Simulation summary

Q: What does r²SCAN+rVV10 with HSE06 band edges give for a bilayer with WSe$_2$ on top of ZrSe$_3$?
A: The conduction-band offset (WSe$_2$ minus ZrSe$_3$) is 1.03 eV.

Q: What does r²SCAN+rVV10 with HSE06 band edges give for Mo0.75W0.25S2 on PtS2?
A: The conduction-band offset (Mo$_{0.75}$W$_{0.25}$S$_2$ minus PtS$_2$) is 0.185 eV.

Task: estimate the r²SCAN+rVV10 with HSE06 band edges result for a bilayer with BiOI on top of GeI$_2$.
Answer: conduction-band offset (BiOI minus GeI$_2$) -1.305 eV

Task: estimate the r²SCAN+rVV10 with HSE06 band edges result for a bilayer with ZrNCl on top of GaS.
Answer: conduction-band offset (ZrNCl minus GaS) -1.02 eV

Q: What does r²SCAN+rVV10 with HSE06 band edges give for a bilayer with phosphorene on top of BiI$_3$?
A: The conduction-band offset (phosphorene minus BiI$_3$) is 0.793 eV.

Q: What does r²SCAN+rVV10 with HSE06 band edges give for a bilayer with WSi$_2$N$_4$ on top of W$_{0.5}$Mo$_{0.5}$Se$_2$?
A: The conduction-band offset (WSi2N4 minus W0.5Mo0.5Se2) is 0.686 eV.

Q: What does r²SCAN+rVV10 with HSE06 band edges give for a bilayer with BiOCl on top of HgI$_2$?
A: The conduction-band offset (BiOCl minus HgI$_2$) is -0.757 eV.

Task: estimate the r²SCAN+rVV10 with HSE06 band edges result for a bilayer with WSSe on top of MoTe$_2$.
Answer: conduction-band offset (WSSe minus MoTe$_2$) 0.376 eV

Q: What does r²SCAN+rVV10 with HSE06 band edges give for In2Se3-tet on PtTeSe?
A: The conduction-band offset (In$_2$Se$_3$-tet minus PtTeSe) is 0.451 eV.

Q: What does r²SCAN+rVV10 with HSE06 band edges give for a bilayer with Cu$_2$WS$_4$ on top of BiClTe?
A: The conduction-band offset (Cu$_2$WS$_4$ minus BiClTe) is 0.579 eV.

Q: What does r²SCAN+rVV10 with HSE06 band edges give for a bilayer with WSeS on top of MoSSe?
A: The conduction-band offset (WSeS minus MoSSe) is -0.330 eV.

Task: estimate the r²SCAN+rVV10 with HSE06 band edges result for a bilayer with PdS$_2$ on top of GaSe.
Answer: conduction-band offset (PdS$_2$ minus GaSe) -0.635 eV

Task: estimate the r²SCAN+rVV10 with HSE06 band edges result for a bilayer with GaGeTe on top of PdS$_2$.
Answer: conduction-band offset (GaGeTe minus PdS$_2$) 0.243 eV

Task: estimate the r²SCAN+rVV10 with HSE06 band edges result for a bilayer with WSTe on top of ZrNI (remark: unreliable, as it has next to no gap).
Answer: conduction-band offset (WSTe minus ZrNI) 1.18 eV

Task: estimate the r²SCAN+rVV10 with HSE06 band edges result for PbFI on MoSTe.
Answer: conduction-band offset (PbFI minus MoSTe) -0.899 eV

Q: What does r²SCAN+rVV10 with HSE06 band edges give for a bilayer with W$_{0.75}$Mo$_{0.25}$Se$_2$ on top of SnSe$_2$?
A: The conduction-band offset (W0.75Mo0.25Se2 minus SnSe2) is 1.428 eV.